MgBi3 (space group Imm2) / r²SCAN+rVV10 / Fermi-level density of states 0.63 per eV per atom
orthorhombic TaNiRuPt (space group Pmmm, no. 47) / r2SCAN / Fermi-level density of states 0.37 per eV per atom
R-phase nitinol (space group P3̄, no. 147) / r2SCAN / Fermi-level density of states 0.70 per eV per atom
MgAg4Zn8 (space group Pmm2) / r2SCAN / Fermi-level density of states 0.27 per eV per atom
monoclinic Y₄RhBi (space group P2₁/m, no. 11) / r2SCAN / Fermi-level density of states 0.72 per eV per atom
orthorhombic Hf₃CoN (space group Cmcm, no. 63) / r2SCAN / Fermi-level density of states 0.35 per eV per atom
tetragonal Ba₄Zn₄Al (space group P4₂/n, no. 86) / r2SCAN / Fermi-level density of states 0.87 per eV per atom
tetragonal MnFeNi₆ (space group P4/mmm, no. 123) / r2SCAN / Fermi-level density of states 0.43 per eV per atom
tetragonal LaMgPd₂Al (space group P4/nmm, no. 129) / r2SCAN / Fermi-level density of states 0.59 per eV per atom
tetragonal Zr₂TaRu₅Si₂ (space group P4/mbm, no. 127) / r2SCAN / Fermi-level density of states 0.42 per eV per atom
orthorhombic YPdIn₂ (space group Cmcm, no. 63) / r2SCAN / Fermi-level density of states 0.40 per eV per atom
rhombohedral SnBi₃ (space group R3̄m, no. 166) / r²SCAN+rVV10 / Fermi-level density of states 0.37 per eV per atom